Q: What does r²SCAN+U give for Ca2FeB2O6 [P-1]?
A: The largest local spin moment inside an integration sphere is 3.45 μB.

Q: What does r²SCAN+rVV10 give for UBa2Rb2S6 [C2/m]?
A: The E_hull is 66 meV per atom, the cohesion energy is 4.59 eV per atom, the crystal density is 3.91 g cm⁻³ and the formation energy E_f calculated with spin–orbit coupling (SOC) is -1.829 eV per atom.

Q: What does r2SCAN give for FeSiO3 [Pbca]?
A: The Fe spin moment is 3.47 μB.

Q: What does r²SCAN with spin–orbit coupling give for ordered Ge0.25Si0.75 [P-4m2] (remark: The undoped crystal's own electrons and holes change the coefficient by 10 μV/K or more up to 10¹⁸ per cm³ at 600 K and up to 10¹⁹ at 900 K, and the second set's often at heavier doping and lower temperature too. Those values hang on the gap, and on giving electrons and holes the same relaxation time. r2SCAN usually makes a gap too narrow. HSE06 gives these bands a gap of 0.89 eV)?
A: The Seebeck coefficient Sa of the undoped material at room temperature is 280 uV/K, the Seebeck coefficient Sa of the undoped material at 600 K is 190 uV/K, the Seebeck coefficient Sa of the undoped material at 900 K is 119 uV/K, the Seebeck tensor component Scc at room temperature without doping is -218 uV/K, the Seebeck tensor component Scc at 600 K without doping is -54 uV/K and the Seebeck tensor component Scc at 900 K without doping is -2 uV/K.

Q: What does SevenNet-l3i5 (machine-learned potential) give for Ta3Ti2CN4 [P3m1]?
A: The volume per atom is 10.7 Å^3/atom.

Q: What does HSEsol give for spinel V2MnO4?
A: The calculated VBM–CBM gap is 2.26 eV.

Task: estimate the r²SCAN+rVV10 with HSE06 band edges result for Sb on Te's site in CdAlSbTe [R3m].
Answer: acceptor ionization energy (0/−) 0.18 eV and charge-state transition level (0/−) under the CBM 1.59 eV

Q: What does r²SCAN+rVV10 give for La6AsS5 [C2/m]?
A: The dNN(La–S) is 2.94 Å and the dNN(La–As) is 2.99 Å.

Q: What does r2SCAN give for BiGd3O6 [R-3m]?
A: The volume per atom is 14.6 Å^3/atom.

Task: estimate the r²SCAN with spin–orbit coupling result for iron(III) fluoride [Fd-3m].
Answer: magnetocrystalline anisotropy constant 0.096 MJ/m³ and magnetic anisotropy energy (MAE) 0.042 meV per magnetic atom

Q: What does r2SCAN give for lanthanum aluminum germanide [P-6m2]?
A: The CIELAB lightness is 72, the CIELAB a* is 7, the yellowness (b*) is 4 and the CIE 1976 a,b chroma is 8.

Q: What does r²SCAN+rVV10 give for ZnSr2SbN(001) [P2_1/m] (top layer Sr, then Sb, from the bulk band edges)?
A: The VBM depth below vacuum is 2.55 eV.

Task: estimate the WC result for Te substituting for P (site 1 of 5) in GaAl5P5As [Pm] (1 in 10) (remark: doubtful: it includes the strain energy of another functional's geometry).
Answer: substitution energy E_sub 1.42 eV

Task: estimate the HSE06 result for Pb3Cl2Br4 [P-3m1] (fixed Sn3Cl2Br4 cell).
Answer: calculated minimum direct energy gap 3.539 eV and median energy of optical transitions 6.526 eV

Q: What does r2SCAN give for aluminum metaphosphate [P-3c1]?
A: The dNN(P–O) is 1.48 Å and the dNN(Al–O) is 1.88 Å.

Task: estimate the r2SCAN result for Cu3Pt4Ge(116) [I4/mmm].
Answer: WF 5.03 eV